First-principles data

We ran r2SCAN+rVV10 on the (114) surface of α-HgI2 [P42/nmc] (ending in I over Hg) and found that its calculated electronic band gap of the surface is 1.46 eV.

When the (001) facet of tetragonal Mo1 O6 Y2 [P42/mnm] (Y-terminated, with 2 O beneath) is calculated with DFT-r2SCAN, the calculated electronic band gap of the surface is 2.31 eV.

When the (10-1) surface of C8H8Br2CoN2S2 [C2/c] (ending in Br over 2 H) is calculated with r2SCAN+rVV10, the calculated electronic band gap of the surface is 1.50 eV.

We ran DFT-r2SCAN on the (100) surface of arsenopyrite-type RhP2 [P21/c] (ending in P over Rh) and found that its calculated electronic band gap of the surface is 0.06 eV.

When the (001) facet of L-SbOF (Sb-terminated, with O beneath) is calculated with r2SCAN+rVV10, the calculated electronic band gap of the surface is 3.53 eV.

We ran r2SCAN+rVV10 on the (101) facet of PbCl2-type BaBrCl (Br-terminated, with Ba beneath) and found that its calculated electronic band gap of the surface is 4.53 eV.

When the (100) facet of orthorhombic Ca1 Lu2 O4 [Pnma] (Ca-terminated, with O beneath) is calculated with DFT-r2SCAN, the calculated electronic band gap of the surface is 3.14 eV.

When the (102) surface of Ag2CdSnS4 [I-42m] (ending in Ag2CdSnS4 over Ag2CdSnS4) is calculated with r2SCAN+rVV10, the calculated electronic band gap of the surface is 0.61 eV.